Calculations on RbLiWO4 (Cc) with r2SCAN meta-GGA yield a unit cell volume (28 atoms) of 506.0 Å³.
With r²SCAN+rVV10, we obtain for half-Heusler ZrCoSb a unit cell volume of 221.2 Å³ and a number of atoms in the cell of 12.
Calculations on ScZrP2 (C2/m) with r2SCAN meta-GGA yield a unit cell volume of 148.7 Å³ and a number of formula units Z of 2.
Calculations on Al5PAs3Sb (Imm2) with GGA-PBEsol yield a unit cell volume of 469.9 Å³, a number of atoms in the cell of 20 and a volume per atom of 23.49 Å³.
Calculations on CdZn4Se4S (Imm2) with HSE06 hybrid DFT yield a unit cell volume of 471.8 Å³ and a number of formula units Z of 2.
Calculations on MgB2C2 (Pnnm) with r²SCAN+rVV10 yield a unit cell volume of 91.30 Å³, a number of formula units Z of 2 and a volume per atom of 9.130 Å³.
Calculations on In4Ga2P3Sb3 (Cm) with LAK yield a unit cell volume (24 atoms) of 708.9 Å³.
With SG4, we obtain for Ba4P2O (Cmce) a unit cell volume (Z = 4) of 853.9 Å³.
With PBE+D3(BJ), we obtain for Ga2NP (P-6m2) (remark: doubtful: it relaxed to a cell whose proportions differ from the given one's by over 8%) a unit cell volume of 67.19 Å³ and a number of atoms in the cell of 4.
Calculations on MgWO4 (Cmcm) with SevenNet-0 (machine-learned potential) yield a unit cell volume (24 atoms) of 336.2 Å³.
Calculations on TaC (F-43m) with PET-OMat-S (machine-learned potential) yield a unit cell volume of 113.0 Å³, a number of formula units Z of 4 and a volume per atom of 14.13 Å³.
With r2SCAN meta-GGA, we obtain for LaLuAl2O6 (P-3m1) a unit cell volume of 123.8 Å³ and a number of formula units Z of 1.
Calculations on tetragonal CsAuI3 perovskite with r²SCAN+rVV10 yield a unit cell volume of 809.6 Å³ and a number of atoms in the cell of 20.
Calculations on NaSrBi (F-43m) with PET-MAD-S 1.6 (machine-learned potential) yield a unit cell volume (12 atoms) of 467.8 Å³.
With GGA-PBEsol, we obtain for RbSrLa(PO4)2 (P64) a unit cell volume of 588.5 Å³ and a number of atoms in the cell of 39.
With r²SCAN+rVV10, we obtain for LaRu2As2 (I4/mmm) a unit cell volume of 187.9 Å³, a number of atoms in the cell of 10 and a volume per atom of 18.79 Å³.
Calculations on Sn2CGe (R3m) with DFT-LDA yield a unit cell volume (hexagonal axes) of 261.6 Å³, a number of formula units Z of 3 and a volume per atom of 21.80 Å³.
With GGA-PBEsol, we obtain for HfTi2Nb3N6 (C2/m) a unit cell volume (Z = 2) of 246.9 Å³.
Calculations on HfSnSe2Te2 (P3m1) with r²SCAN+D3(BJ) yield a unit cell volume of 344.2 Å³ and a number of formula units Z of 2.
With PET-OMAD-S (machine-learned potential), we obtain for Cd2SnGeAs4 (P-42m) a unit cell volume of 212.4 Å³, a number of formula units Z of 1 and a volume per atom of 26.55 Å³.
Calculations on Zn4SSeTe2 (I-4) with GGA-PBEsol yield a unit cell volume of 384.5 Å³ and a number of atoms in the cell of 16.
Calculations on Cs3RbNa4Se2Te2 (I4mm) with GGA-PBEsol yield a unit cell volume of 844.5 Å³ and a number of atoms in the cell of 24.
With SevenNet-0 (machine-learned potential), we obtain for Ti2PtRhCu2Al2 (P-4m2) (remark: doubtful: it relaxed to a cell whose proportions differ from the given one's by over 8%) a unit cell volume of 113.7 Å³ and a number of formula units Z of 1.
Calculations on Re3Pt (Pm-3m) with GGA-PBEsol yield a unit cell volume of 58.05 Å³, a number of atoms in the cell of 4 and a volume per atom of 14.51 Å³.
With r2SCAN meta-GGA, we obtain for Sc2HfN3 (Immm) a unit cell volume (12 atoms) of 136.9 Å³.
With r2SCAN meta-GGA, we obtain for GdLu3S6 (P21/m) a unit cell volume of 444.0 Å³ and a number of formula units Z of 2.
With r²SCAN+rVV10, we obtain for Cs2IrO3 (Immm) a unit cell volume (12 atoms) of 254.2 Å³ and a volume per atom of 21.18 Å³.
Calculations on InBNP (Pmc21) with GGA-PBEsol yield a unit cell volume of 108.8 Å³ and a number of formula units Z of 2.
With GGA-PBEsol, we obtain for Cu5P2 (Ibam) a unit cell volume of 339.0 Å³ and a number of atoms in the cell of 28.
With r²SCAN+rVV10, we obtain for CaAgSF (Pccm) a unit cell volume of 271.8 Å³ and a number of formula units Z of 4.
With GGA-PBE, we obtain for BiCl2F (P4/mmm) a unit cell volume (4 atoms) of 134.1 Å³.
Calculations on ZrNb2Si2C5 (P3m1) with r2SCAN meta-GGA yield a unit cell volume (10 atoms) of 130.5 Å³.